- hafnium palladium nickel germanide (HfPdNi₂Ge₂) in P4mm, no. 99, +1% biaxial strain in the (001) plane: r2SCAN total energy per atom referenced to zero strain 1.189 meV atom⁻¹, avg. in-plane stress (+ = tension) 1.234 GPa
- MnCoGa intermetallic in I4mm, no. 107, (110) face, top layer MnCoGa, then MnCoGa: r2SCAN magnetic moment within the atomic spheres of the uppermost Mn atoms 3.76 Bohr magnetons, magnetic moment within the atomic spheres of the uppermost Co atoms 1.58 Bohr magnetons
- Nb in Fddd, no. 70: r2SCAN R at λ = 450 nm 57 %, R at λ = 550 nm 65 %, R at λ = 633 nm 62 %, R at λ = 650 nm 62 %
- thorium cobalt antimonide (Th₄Co₃Sb₈) in P4̄m2, no. 115: r2SCAN+rVV10 E_form -0.73 eV atom⁻¹
- sodium copper telluride (NaCuTe) in P4/nmm, no. 129: r2SCAN + spin-orbit coupling intrinsic carrier concentration at 600 K 4.3e+14 cm⁻³, intrinsic carrier concentration at 900 K 3.3e+16 cm⁻³
- Ba₂Y(CO₃)₂F₃ in Pbcn, no. 60: r2SCAN electron–LO-phonon coupling constant αe 8.98, effective LO phonon energy ħω_LO 46 meV
- Ca2Co3Ge5 in C2/c: r2SCAN calculated band-gap energy 0.00 eV
- Pd(NO₃)₂ in P2₁/c, no. 14, carbon-on-oxygen substitution, site 4e at 0.33 0.19 0.96, in equilibrium with the phases into which the crystal would decompose: r2SCAN+rVV10 with HSE06 band edges formation energy E_f of the defect with charge +1 for a Fermi level at the top of the valence band 8.01 eV, formation energy E_f of the defect with charge 0 for a Fermi level at the top of the valence band 8.87 eV, formation energy E_f of the defect with charge -1 for a Fermi level at the top of the valence band 11.01 eV, formation energy E_f of the defect with charge -2 for a Fermi level at the top of the valence band 14.80 eV